{"formula": "WY6S12", "sg": "R-3", "xc": "MACE-MPA-0 (machine-learned potential)", "unit-cell volume (hexagonal axes) [Å³]": 1333, "number of formula units Z": 3, "volume per atom [Å³]": 23.38}
{"formula": "InCsO2", "sg": "I-42d", "xc": "DFT (PBE)", "unit cell volume [Å³]": 349.8, "number of formula units Z": 4}
{"formula": "TaAs", "sg": "P-6m2", "xc": "PET-OMat-S (machine-learned potential)", "cell volume (Z = 1) [Å³]": 35.25}
{"formula": "CuCaAs", "sg": "P-62m", "xc": "DFT (PBEsol)", "unit-cell volume [Å³]": 163.6, "number of formula units Z": 3, "volume per atom [Å³]": 18.17}
{"formula": "Ca3GeO", "sg": "Imma", "xc": "HSE06 hybrid DFT", "cell volume V [Å³]": 420.3, "number of formula units Z": 4}
{"formula": "C15 ZrCr2", "sg": "Fd-3m", "xc": "r2SCAN meta-GGA", "unit cell volume [Å³]": 359.2, "number of formula units Z": 8}
{"formula": "BaSeO3", "sg": "R3m", "xc": "r2SCAN meta-GGA", "unit-cell volume (hexagonal axes) [Å³]": 251.5, "number of formula units Z": 3}
{"formula": "SnGeSe2", "sg": "R-3m", "xc": "DFT (PBEsol)", "unit cell volume (hexagonal axes) [Å³]": 285.0, "number of formula units Z": 3, "volume per atom [Å³]": 23.75}
{"formula": "GaCuZr", "sg": "P6_3mc", "xc": "DFT (PBE)", "unit-cell volume [Å³]": 101.0, "number of formula units Z": 2}
{"formula": "CuPtZr4", "sg": "I422", "xc": "DFT (PBEsol)", "conventional cell volume (12 atoms) [Å³]": 228.3}
{"formula": "Pt7Hf", "sg": "Fm-3m", "xc": "r2SCAN meta-GGA", "conventional cell volume [Å³]": 502.9, "number of atoms in the cell": 32}
{"formula": "VMnCoS4", "sg": "Cm", "xc": "r2SCAN meta-GGA", "remark": "doubtful", "cell volume V (Z = 2) [Å³]": 220.3}